Calculated properties

orthorhombic SrHN (space group Pnma, orthorhombic) was studied in DFT (r2SCAN), where its volume of the unit cell equals 166.3 Å³ and its number of atoms in the cell equals 12.
Within rev-vdW-DF2, Sn3S2Se2Te2 (space group P3m1) is found to have a volume of the unit cell of 242.4 Å³ and a number of formula units Z of 1.
cubic GaSe (gallium monoselenide) (space group F-43m, cubic) was studied in PBE+D3(BJ), where its volume of the unit cell (8 atoms) equals 227.6 Å³.
BaSrO2 (space group P-6m2) was studied in rigid-ion Morse (force field), where its volume of the unit cell equals 75.70 Å³, its number of atoms in the cell equals 4 and its volume per atom equals 18.93 Å³.
CdSnO2 (space group P4/nmm) was studied in DFT-LDA, where its volume of the unit cell equals 122.4 Å³ and its number of atoms in the cell equals 8.
Within rev-vdW-DF2, GaN5O14 (space group I-4) is found to have a volume of the unit cell (40 atoms) of 500.0 Å³.
Within DFT (PBE), α-SnS (space group Pnma) is found to have a volume of the unit cell of 205.3 Å³ and a number of formula units Z of 4.
Within DFT (r2SCAN), rhombohedral ordered In0.5Ga0.5N (space group R3m, rhombohedral) is found to have a volume of the unit cell (hexagonal axes) of 322.9 Å³ and a number of atoms in the cell of 24.
Within r2SCAN+U, monoclinic Mn3Mg2O8 (space group C2/m, monoclinic) is found to have a volume of the unit cell (26 atoms) of 263.1 Å³.
Within DFT (PBE), Co (space group Fm-3m) is found to have a volume of the unit cell (4 atoms) of 43.58 Å³.
Within DFT (PBE), monoclinic SnGe3Si2N8 (space group Pm, monoclinic) is found to have a volume of the unit cell of 178.1 Å³ and a number of formula units Z of 1.
Within DFT (r2SCAN), AgInSnO4 (space group I-4) is found to have a volume of the unit cell of 254.8 Å³ and a number of formula units Z of 2.